DFT results

## Ti7Fe9Al2 (space group #166)
r²SCAN results
unit cell volume (hexagonal axes, 54 atoms): 739.8 Å³

## Ta6SeS2 (space group Pmmn)
r2SCAN+rVV10 results
unit cell volume: 317.7 Å³
number of formula units Z: 2

## LiNb6Cl19 (space group #51)
r2SCAN+rVV10 results
unit cell volume (52 atoms): 1218 Å³
volume per atom: 23.42 Å³

## Cu3CdSbS5 (space group #81)
r2SCAN+rVV10 results
unit cell volume (Z = 8): 1617 Å³